- trigonal CaGaIrO6 (space group No. 163), absolute temperature 600 K: r2SCAN lattice thermal conductivity within one 100 nm grain (a) 2.2 W/(m K), lattice thermal conductivity within one 100 nm grain (b) 2.2 W/(m K), lattice thermal conductivity within one 100 nm grain (c) 1.3 W/(m K)
- hexagonal Ba3Mn2ZrO9 (space group No. 194), absolute temperature 300 K: r2SCAN+U lattice thermal conductivity within one 100 nm grain (a) 3.8 W/(m K), lattice thermal conductivity within one 100 nm grain (b) 3.8 W/(m K), lattice thermal conductivity within one 100 nm grain (c) 4.0 W/(m K)
- hexagonal BaPtTe (space group No. 194), absolute temperature 300 K: r2SCAN+rVV10 (remark: metallic, and in good metals electrons carry most of the heat; the lattice part leaves out scattering by electrons, so may be too high) lattice thermal conductivity within one 100 nm grain (a) 1.7 W/(m K), lattice thermal conductivity within one 100 nm grain (b) 1.7 W/(m K), lattice thermal conductivity within one 100 nm grain (c) 1.3 W/(m K)
- SrMg5P4 (space group P-3m1), at 300 K: r2SCAN lattice thermal conductivity within one 100 nm grain (a) 2.0 W/(m K), lattice thermal conductivity within one 100 nm grain (b) 2.0 W/(m K), lattice thermal conductivity within one 100 nm grain (c) 1.6 W/(m K)
- MgFeCr4O8 (space group Cm), at 300 K: r2SCAN+U lattice thermal conductivity within one 100 nm grain (a) 9.1 W/(m K), lattice thermal conductivity within one 100 nm grain (b) 9.5 W/(m K), lattice thermal conductivity within one 100 nm grain (c) 9.5 W/(m K)
- MgTiNi2Sb2 (space group I-42d), at 300 K: r2SCAN lattice thermal conductivity within one 100 nm grain (a) 6.3 W/(m K), lattice thermal conductivity within one 100 nm grain (b) 6.3 W/(m K), lattice thermal conductivity within one 100 nm grain (c) 5.8 W/(m K)
- monoclinic EuCl3 (space group No. 11), absolute temperature 300 K: r2SCAN+rVV10 lattice thermal conductivity within one 100 nm grain (a) 1.1 W/(m K), lattice thermal conductivity within one 100 nm grain (b) 1.9 W/(m K), lattice thermal conductivity within one 100 nm grain (c) 1.1 W/(m K)
- tetragonal Ag6TaVS8 (space group No. 115), absolute temperature 300 K: r2SCAN+rVV10 lattice thermal conductivity within one 100 nm grain (a) 0.81 W/(m K), lattice thermal conductivity within one 100 nm grain (b) 0.81 W/(m K), lattice thermal conductivity within one 100 nm grain (c) 0.90 W/(m K)